Calculated properties

Q: What does rMS-RPBEl give for tetragonal lead iron tantalate (space group P4/mmm, tetragonal) (remark: not the ground state)?
A: The volume of the unit cell (10 atoms) is 131.2 Å³.

Task: estimate the r2SCAN result for tetragonal BaLa2H6 (space group I4/mmm, tetragonal).
Answer: volume of the unit cell (18 atoms) 299.9 Å³